First-principles data

Formula; Symmetry; Method; Result
B2 ZrRu; Pm-3m; PET-OMAD-S (machine-learned potential); "unit cell volume 33.68 Å³; number of atoms in the cell 2; volume per atom 16.84 Å³"
CuTiSi2; #129; HSE06; "unit-cell volume 108.5 Å³; number of formula units Z 2; volume per atom 13.57 Å³"
Mo4Ta2Nb3; #164; PBEsol; "unit cell volume 147.8 Å³; number of formula units Z 1"
NaCsO; #129; r²SCAN; "cell volume V 128.8 Å³; number of formula units Z 2"
zinc telluride; #186; PBEsol; "cell volume 447.7 Å³; number of formula units Z 8"
Co4VNb; #216; LDA; "cell volume (24 atoms) 272.2 Å³; volume per atom 11.34 Å³"
Sc6TaO12; R-3; r²SCAN; "cell volume (hexagonal axes) 651.5 Å³; number of atoms in the cell 57"
HgCe3K3Se8; #12; r2SCAN+rVV10; volume of the unit cell (30 atoms) 939.0 Å³
TaAlMg2O6; #146; HSE06; unit cell volume (hexagonal axes, 30 atoms) 300.9 Å³
WRh4; I4/mmm; MACE-MPA-0 (machine-learned potential); "cell volume 145.3 Å³; number of atoms in the cell 10"
ordered Cd0.5Zn0.5S; #160; MACE-MPA-0 (machine-learned potential); "unit cell volume (hexagonal axes) 277.6 Å³; number of atoms in the cell 12"
BaVSbO6; P312; r²SCAN; "conventional cell volume 133.8 Å³; number of formula units Z 1"
CeNi2Sn2; P4/nmm; r²SCAN; unit cell volume (10 atoms) 198.6 Å³
WVS2Se2; #164; rVV10; volume of the unit cell (Z = 2) 235.8 Å³
BiInNb6; #200; PBEsol; volume of the unit cell (8 atoms) 148.0 Å³
ordered Ge1.5Si1.5N4; #9; PET-MAD-S 1.6 (machine-learned potential); unit-cell volume (56 atoms) 636.6 Å³